| Crystal | Space group | Functional | Theoretical difference between the minimum direct gap and the fundamental gap with the TASK functional [eV] |
|---|---|---|---|
| barium platinum titanium oxide Ba6PtTi5O18 | P3m1 | TASK | 0.12 |